Calculations on VCr4Te8 in P-3m1 with r²SCAN+rVV10 yield a DOS at the Fermi level (SOC included) of 0.32 per eV per atom.
With DFT (r2SCAN), we obtain for Cr2AuSe4 in Fd-3m a DOS at the Fermi level (SOC included) of 0.38 per eV per atom.